First-principles data

At the r²SCAN level, Ag2PdAlF6 (P-1) shows a m_h* at 5° from [01−1] of 3.1 m_0 and an effective mass of holes at 13° to the bc-plane normal of 11 m_0.
At the r²SCAN level, Na₂CdPtO₄ (#10) shows a hole effective mass along the b axis of 0.81 m_0 and a m*_h,∥c of 1.4 m_0.
According to r²SCAN+U+rVV10, RbMn₂Cl₅ (#63) has a hole effective mass along the b axis of 14 m_0 and a m*_h,∥c of 16 m_0.
According to r²SCAN+rVV10, Rh₂S₂BrCl (#8) has a hole effective mass m_h* at 14° from [100] of 1.0 m_0, a hole effective mass along the b axis of 1.8 m_0 and a m_h at 14° to the (001) plane normal of 3.8 m_0.